| formula | space group | system | theory | result | measured |
|---|---|---|---|---|---|
| Na2In2GeSe6 | Cc | - | PBE | computed least direct gap 1.42 eV | band gap 2.47 eV (monoclinic) |
| Ba6TeSe3S2 | C2/m | at 600 K | r2SCAN+rVV10 | lattice thermal conductivity 1.6 W/(m K); isotopically pure lattice thermal conductivity 1.6 W/(m K); lattice thermal conductivity in 100 nm grains 1.2 W/(m K); lattice thermal diffusivity 1.4 mm²/s; isochoric heat capacity 1.14 MJ/(m³ K); heat capacity weighted anharmonic linewidth percent of frequency 5.0 | - |
| Y2NiSiO6 | Pca21 | - | r2SCAN+U | magnetic moment 0.00 μB per atom | - |
| TeO2 | Fdd2 | C_O center | HSE06 | transition level above valence band (+4/+3) 1.65 eV; transition level below conduction band (+4/+3) 2.75 eV; transition level above valence band (0/-2) 2.80 eV; transition level below conduction band (0/-2) 1.60 eV | - |
| CdZnSb2 | Pca21 | - | r2SCAN | volume 26.9 Å³ per atom | - |
| monoclinic MgWO4 (010)/trigonal SiO2 (01-11) stack | - | - | r2SCAN+rVV10 | work of separation 0.659 J/m²; shortest distance across 1.68 Å; interface dipole -0.878 eV | - |
| intermetallic VFeNiRh | Pmmm | - | r2SCAN | plasma frequency 4.07 eV; rms Fermi velocity 4.24 ×10⁵ m/s; resistivity times mean free path 13.7 ×10⁻¹⁶ Ω m²; lowest plasma frequency 4.02 eV; highest plasma frequency 4.15 eV; resistivity times mean free path along best axis 13.2 ×10⁻¹⁶ Ω m² | - |
| Co2UN2 | P21/c | - | r2SCAN | computed band gap 0.00 eV | - |